## KAlSTe in I2₁2₁2₁
HSE06 results
cell volume V: 497.4 Å³
number of formula units Z: 4
volume per atom: 31.09 Å³

## AgSi23O48 in P1
r2SCAN results
unit-cell volume (Z = 1): 1690 Å³
volume per atom: 23.47 Å³

## Gd2CSe in R-3m
PBE results
unit cell volume (hexagonal axes): 502.6 Å³
number of atoms in the cell: 24
volume per atom: 20.94 Å³

## MgRh₂In intermetallic in Fm3̄m
HSE06 results
volume of the conventional unit cell: 248.0 Å³
number of atoms in the cell: 16